Calculated properties

We ran r2SCAN+rVV10 on monoclinic InAg5Te6 (C2/m, #12) and found that its DOS at E_F with SOC is 0.39 per eV per atom. When orthorhombic Zn3Cs2GeAs4 (C222, #21) is calculated with HSE06 hybrid DFT, the theoretical E_gap is 0.20 eV.